Simulation summary

Bi2O2S (Pnnm, orthorhombic)
functional: r2SCAN + spin-orbit coupling
remark: The undoped crystal's own electrons and holes change the coefficient by 10 μV/K or more up to 10¹⁸ per cm³ at 900 K, and the second set's often at heavier doping and lower temperature too. Those values hang on the gap, and on giving electrons and holes the same relaxation time. r2SCAN usually makes a gap too narrow. HSE06 gives these bands a gap of 1.25 eV
undoped electrical conductivity over relaxation time along the a axis at 600 K: 0.0013 ×10¹⁸ per Ω m s
undoped electrical conductivity over relaxation time along the a axis at 900 K: 0.051 ×10¹⁸ per Ω m s
intrinsic b-axis conductivity per unit relaxation time (σb/τ) at T = 600 K: 0.00048 ×10¹⁸ per Ω m s
intrinsic b-axis conductivity per unit relaxation time (σb/τ) at T = 900 K: 0.018 ×10¹⁸ per Ω m s
undoped conductivity σ along lattice vector c divided by scattering time τ at 600 K: 0.0014 ×10¹⁸ per Ω m s
undoped conductivity σ along lattice vector c divided by scattering time τ at 900 K: 0.050 ×10¹⁸ per Ω m s

CdV3O7 (Pnma, orthorhombic)
functional: r2SCAN+U
4d-projected electron count per Cd site in the occupied bands: 9.9
occupied Cd 4d band center relative to the valence band maximum: -7.75 eV
3d-projected electron count per V site in the occupied bands: 3.0
occupied V 3d band center relative to the valence band maximum: -3.40 eV
2p-projected electron count per O site in the occupied bands: 4.9
occupied O 2p band center relative to the valence band maximum: -3.95 eV

Cd2SeS (P-4m2)
functional: HSE
calculated Eg: 1.76 eV

YPt8 (I4/mmm, tetragonal)
functional: r²SCAN
bulk modulus B0: 227 GPa